First-principles data

Task: estimate the hybrid DFT (HSE06) result for InGa6P7 [Imm2, no. 44] (+2.4% isotropic strain within the (001) plane).
Answer: calculated VBM–CBM gap 1.88 eV

Q: What does r²SCAN+D4 give for C18H8N4O2 [C2/m] (at 2 GPa)?
A: The calculated VBM–CBM gap is 1.54 eV.

Task: estimate the hybrid DFT (HSE06) result for chernovite-(Y) (yttrium arsenate).
Answer: calculated VBM–CBM gap 6.11 eV

Task: estimate the AM05 result for GeSi5C2 [Pmm2].
Answer: calculated VBM–CBM gap 0.00 eV